DFT results

With r2SCAN, we obtain for Sn5S2Se3 [Immm] a volume of the unit cell of 523.1 Å³, a number of atoms in the cell of 20 and a volume per atom of 26.15 Å³.
With PET-OMat-S (machine-learned potential), we obtain for Nb5Ag2 [I4/mmm] a volume of the unit cell (Z = 2) of 254.8 Å³ and a volume per atom of 18.20 Å³.
With HSE06, we obtain for Mo2AlRh [Cmmm] a volume of the unit cell (8 atoms) of 116.4 Å³ and a volume per atom of 14.54 Å³.
Calculations on NaOsCl6 [P42/m] with r²SCAN+rVV10 yield a unit-cell volume (16 atoms) of 397.0 Å³.
With r²SCAN+D3(BJ)-ATM, we obtain for Pd3CuSn4 [P-3m1] a unit cell volume (8 atoms) of 155.8 Å³.
With r2SCAN, we obtain for Li2Mo2O5(SeO3)2 [Pmn21] a unit cell volume (Z = 12) of 2664 Å³.
With PET-MAD-S 1.6 (machine-learned potential), we obtain for D019 Ti3Sn [P63/mmc] a conventional cell volume of 143.8 Å³, a number of formula units Z of 2 and a volume per atom of 17.98 Å³.
Calculations on L12 YPd3 [Pm-3m] with PBE yield a unit-cell volume (Z = 1) of 70.36 Å³ and a volume per atom of 17.59 Å³.
With LDA, we obtain for TiVMoIr [F-43m] a unit-cell volume (16 atoms) of 222.4 Å³.
With MACE-MPA-0 (machine-learned potential), we obtain for V2TaNbO8 [C2/m] a volume of the conventional unit cell of 278.3 Å³, a number of formula units Z of 2 and a volume per atom of 11.60 Å³.
With MACE-MPA-0 (machine-learned potential), we obtain for Fe5Co6Pb [Immm] a unit cell volume (Z = 2) of 300.7 Å³ and a volume per atom of 12.53 Å³.
With r²SCAN+rVV10, we obtain for ZnS [P42/mnm] a unit cell volume (Z = 4) of 162.6 Å³ and a volume per atom of 20.32 Å³.
Calculations on Rb3MnF7 [P4/mbm] with r²SCAN+U yield a cell volume (Z = 2) of 375.5 Å³ and a volume per atom of 17.07 Å³.
Calculations on MoW3Te8 [P-6m2] with rVV10 yield a volume of the unit cell of 346.7 Å³ and a number of formula units Z of 1.
Calculations on CaSn2Se3 [P-3m1] with MACE-MPA-0 (machine-learned potential) yield a cell volume (Z = 1) of 167.1 Å³.
Calculations on Bi3SbSe2Te4 [Pm] with r²SCAN+D3(BJ) yield a unit-cell volume of 325.0 Å³, a number of atoms in the cell of 10 and a volume per atom of 32.50 Å³.
With r²SCAN+rVV10, we obtain for Cu4MgBeSi2Te8 [P-4] a unit cell volume (Z = 1) of 417.0 Å³ and a volume per atom of 26.06 Å³.
Calculations on ScPdSb2 [P4/nmm] with HSE06 yield a unit cell volume (Z = 2) of 170.9 Å³ and a volume per atom of 21.36 Å³.
With r²SCAN+rVV10, we obtain for Si3C5 [P-43m] a volume of the conventional unit cell (Z = 1) of 73.12 Å³.
With r2SCAN, we obtain for CuInS2 [P1] a unit cell volume (Z = 4) of 340.0 Å³ and a volume per atom of 21.25 Å³.
Calculations on SnRu2O2Cl4 [C2/m] with r2SCAN yield a volume of the unit cell (18 atoms) of 343.8 Å³.
Calculations on CaCdC2O6 [R-3] with r2SCAN yield a volume of the conventional unit cell (hexagonal axes, Z = 3) of 356.1 Å³.
With r2SCAN, we obtain for garnet-type Ca3In2Si3O12 a unit-cell volume (Z = 8) of 1875 Å³.
With r2SCAN, we obtain for BaMgIn2 [Fm-3m] a unit-cell volume (16 atoms) of 479.2 Å³.
With AM05, we obtain for SrSn2TeS2 [C2] a conventional cell volume (12 atoms) of 333.1 Å³.
With MACE-MPA-0 (machine-learned potential), we obtain for cubic perovskite LiNbO3 a unit-cell volume of 63.73 Å³ and a number of atoms in the cell of 5.
With PBEsol, we obtain for SbTeSe3 [P21/m] a conventional cell volume (10 atoms) of 290.3 Å³ and a volume per atom of 29.03 Å³.
With MACE-MPA-0 (machine-learned potential), we obtain for ordered Hf0.5Zr0.5C [P4/mmm] a unit cell volume of 51.58 Å³ and a number of atoms in the cell of 4.
With r2SCAN, we obtain for Ag3TeSeS2F [Cm] a cell volume V (Z = 2) of 381.4 Å³.
Calculations on InSnTe2 [R-3m] with r²SCAN+rVV10 yield a conventional cell volume (hexagonal axes, 12 atoms) of 367.6 Å³.
Calculations on MgIn2SnO6 [P-6m2] with PBEsol yield a cell volume V of 126.7 Å³ and a number of formula units Z of 1.
With r2SCAN, we obtain for YNiC [P42/mmc] a volume of the conventional unit cell (6 atoms) of 90.60 Å³ and a volume per atom of 15.10 Å³.